{"compound": "intermetallic FePtNi2", "space_group": "P4/mmm", "system": "neutral point defect Va(Pt), 32-atom simulation cell", "method": "r2SCAN+rVV10", "electronic density of states near the Fermi level (within about 0.4 eV) [states/eV per atom]": 0.580, "spin polarization near the Fermi level [%]": -53.54, "net spin magnetization integrated over the cell [μB]": 41.6, "maximum local spin moment [μB]": 3.381}